DFT results

* F₆HLi₅ (space group P1): an optimally tuned hybrid (PBE-based) theoretical energy difference ΔEg between the smallest direct and fundamental band gaps using the optimally tuned (OT) hybrid 0.11 eV, tuned fraction of short-range exact exchange 48.2 %, quadratic spread of the Wannier function used to tune the functional 0.59 Å²